[r2SCAN] triclinic CaO10Si3Y2 (P-1): bulk over shear modulus = 2.10, longitudinal sound speed = 6.40 km/s, transverse sound speed = 3.46 km/s, mean sound speed = 3.86 km/s, Debye temperature = 495 K, minimum lattice thermal conductivity = 1.4 W/(m K)